According to r2SCAN+U shifted to the HSE06 gap, monoclinic CrTa2O5N [#4] has a refractive index at 589 nm (along a) of 2.42, a refractive index at 589 nm (along b) of 2.50 and a refractive index at 589 nm (along c) of 2.53. According to r2SCAN+rVV10 shifted to the HSE06 gap, orthorhombic Rb2Au2ZrSe4 [#21] has a refractive index at 589 nm (along a) of 2.86, a refractive index at 589 nm (along b) of 2.82 and a refractive index at 589 nm (along c) of 2.84. At the r2SCAN shifted to the HSE06 gap + SOC level, tetragonal FrAuPo2 [#127] shows a refractive index at 589 nm (across c) of 2.90 and a refractive index at 589 nm (along c) of 2.88. According to r2SCAN+rVV10 shifted to the HSE06 gap, trigonal Cs6O2Te [#157] has a refractive index at 589 nm (across c) of 2.03 and a refractive index at 589 nm (along c) of 2.09. At the r2SCAN shifted to the HSE06 gap level, rhombohedral Ag6SbAsS6 [#146] shows a refractive index at 589 nm (across c) of 3.09 and a refractive index at 589 nm (along c) of 2.87. According to r2SCAN shifted to the HSE06 gap, trigonal BaRhPuO6 [#163] has a refractive index at 589 nm (across c) of 2.73 and a refractive index at 589 nm (along c) of 2.31. When MnMoO4 (C2/m) is measured, the refractive index is 2.11 (mean index, strongly birefringent). At the r2SCAN+U shifted to the HSE06 gap level, wolframite-type MnMoO4 [#13] shows a refractive index at 589 nm (along b) of 2.51, a refractive index at 589 nm (at 22° from c) of 2.75 and a refractive index at 589 nm (at 23° from a) of 2.88. At the r2SCAN+rVV10 shifted to the HSE06 gap level, α-ZnC2O4·2H2O shows a refractive index at 589 nm (at 3° from a) of 1.49, a refractive index at 589 nm (nearly perpendicular to the ab plane) of 1.61 and a refractive index at 589 nm (along b) of 1.76. According to r2SCAN+rVV10 shifted to the HSE06 gap, triclinic C14H13Ag2NO5P2 [#2] has a refractive index at 589 nm (at 35° from c) of 1.71, a refractive index at 589 nm (at 25° from b) of 1.78 and a refractive index at 589 nm (at 41° from a) of 1.83. According to r2SCAN+rVV10 shifted to the HSE06 gap, triclinic C16H20O2S [#2] has a refractive index at 589 nm (at 35° from c) of 1.61, a refractive index at 589 nm (at 36° from a) of 1.77 and a refractive index at 589 nm (at 53° from b) of 1.88. According to r2SCAN shifted to the HSE06 gap, orthorhombic RbMgScF6 [#74] has a refractive index at 589 nm (along a) of 1.42, a refractive index at 589 nm (along b) of 1.40 and a refractive index at 589 nm (along c) of 1.41. According to r2SCAN+rVV10 shifted to the HSE06 gap, monoclinic LiPtBr4 [#14] has a refractive index at 589 nm (along b) of 1.79, a refractive index at 589 nm (nearly perpendicular to the ab plane) of 2.54 and a refractive index at 589 nm (at 3° from a) of 2.65. According to r2SCAN+rVV10 shifted to the HSE06 gap, GeAsP [P21] has a refractive index at 589 nm (at 41° from a) of 4.18, a refractive index at 589 nm (at 41° from c) of 4.31 and a refractive index at 589 nm (along b) of 4.30. At the r2SCAN+U+rVV10 shifted to the HSE06 gap level, triclinic TlCrH2Cl8 [#2] shows a refractive index at 589 nm (at 37° from a) of 1.91, a refractive index at 589 nm (at 39° from b) of 1.98 and a refractive index at 589 nm (at 3° from c) of 2.14. According to r2SCAN+U shifted to the HSE06 gap, high-pressure (VO)2P2O7 has a refractive index at 589 nm (along a) of 1.83, a refractive index at 589 nm (along b) of 1.78 and a refractive index at 589 nm (along c) of 2.08. At the r2SCAN+rVV10 shifted to the HSE06 gap level, Cs6Po2O [P-3m1] shows a refractive index at 589 nm (across c) of 2.31 and a refractive index at 589 nm (along c) of 2.37. At the r2SCAN shifted to the HSE06 gap level, orthorhombic ordered AgSn0.5Ge0.5S2 [#40] shows a refractive index at 589 nm (along a) of 3.18, a refractive index at 589 nm (along b) of 2.97 and a refractive index at 589 nm (along c) of 2.96. According to r2SCAN shifted to the HSE06 gap, alpha-PbBiVO5 has a refractive index at 589 nm (at 29° from c) of 2.23, a refractive index at 589 nm (at 46° from b) of 2.27 and a refractive index at 589 nm (at 47° from b) of 2.31. According to r2SCAN+U shifted to the HSE06 gap, monoclinic NiMn4O8 [#12] has a refractive index at 589 nm (at 10° from a) of 2.15, a refractive index at 589 nm (nearly perpendicular to the ab plane) of 2.39 and a refractive index at 589 nm (along b) of 2.53. According to r2SCAN shifted to the HSE06 gap + SOC, tetragonal NaTlGa2Te4 [#97] has a refractive index at 589 nm (across c) of 3.99 and a refractive index at 589 nm (along c) of 4.34. According to r2SCAN shifted to the HSE06 gap, hexagonal NaHg2O2Cl [#180] has a refractive index at 589 nm (across c) of 2.06 and a refractive index at 589 nm (along c) of 1.90. According to r2SCAN shifted to the HSE06 gap, orthorhombic Bi3SbO7 [#20] has a refractive index at 589 nm (along a) of 2.41, a refractive index at 589 nm (along b) of 2.44 and a refractive index at 589 nm (along c) of 2.42. At the r2SCAN+rVV10 shifted to the HSE06 gap level, monoclinic C18H12N2O2Pt [#14] shows a refractive index at 589 nm (at 42° from a) of 2.27, a refractive index at 589 nm (along b) of 2.29 and a refractive index at 589 nm (at 12° from c) of 2.36. At the r2SCAN+rVV10 shifted to the HSE06 gap level, monoclinic Ba2SnAsP [#11] shows a refractive index at 589 nm (nearly perpendicular to the ab plane) of 3.48, a refractive index at 589 nm (along b) of 3.91 and a refractive index at 589 nm (at 3° from a) of 4.51.